Simulation summary

When Ac2TiVO6 in P21/c is calculated with hybrid DFT (HSE06), the highest V on-site moment magnitude within atom-centered spheres is 2.07 μ_B.

We ran hybrid DFT (HSE06) on InMnCsCl₄ in No. 11 and found that its highest Mn on-site moment magnitude within atom-centered spheres is 4.30 μ_B.